DFT results

Crystal  Space group  Theory  Result
Na2HfF6  P21/c  r2SCAN meta-GGA  unit cell volume (36 atoms) 457.9 Å³; volume per atom 12.72 Å³
ZnO  P63/m  GAM  unit cell volume 184.1 Å³; number of formula units Z 6